Computed values

HSE06+D3 predicts that CI$_{4}$ [Cmc2$_{1}$, no. 36] has a conventional cell volume (20 atoms) of 870.5 Å³.
DFT (PBEsol) predicts that HfZrO4 [I41/a] has a cell volume V (24 atoms) of 263.8 Å³.
DFT (PBEsol) predicts that In2GaSb2Bi [Imm2] has a unit cell volume (12 atoms) of 400.7 Å³.
r2SCAN+rVV10 gives In$_{2}$Nb$_{2}$C [P6$_{3}$/mmc, no. 194] a volume of the unit cell of 176.0 Å³ and a number of atoms in the cell of 10.
PBE0 gives Mg$_{3}$O$_{2}$Se [Cc, no. 9] a unit cell volume (Z = 4) of 369.0 Å³ and a volume per atom of 15.38 Å³.
DFT (PBE) gives layered hexagonal AlN [P63/mmc] a unit-cell volume (Z = 2) of 39.78 Å³.
r2SCAN meta-GGA predicts that Ga$_{4}$CaP$_{4}$S [R3m, no. 160] has a unit cell volume (hexagonal axes, 30 atoms) of 660.3 Å³ and a volume per atom of 22.01 Å³.
DFT (PBEsol) gives Mg$_{6}$Se$_{5}$O [P31m, no. 157] a unit cell volume (12 atoms) of 275.4 Å³.
DFT (PBE) predicts that ordered KCl$_{0.5}$Br$_{0.5}$ [R$\bar{3}$m, no. 166] has a unit cell volume (hexagonal axes, 12 atoms) of 415.6 Å³ and a volume per atom of 34.63 Å³.
DFT (PBEsol) gives CuPt$_{2}$Hf [I4/mmm, no. 139] a volume of the conventional unit cell of 121.6 Å³ and a number of formula units Z of 2.
r2SCAN meta-GGA gives PbGeSe$_{2}$ [P4/nmm, no. 129] a conventional cell volume of 215.3 Å³ and a number of formula units Z of 2.
r2SCAN+D3(BJ) gives TiCd$_{6}$O$_{8}$ [Fm$\bar{3}$m, no. 225] a volume of the unit cell (Z = 4) of 795.8 Å³ and a volume per atom of 13.26 Å³.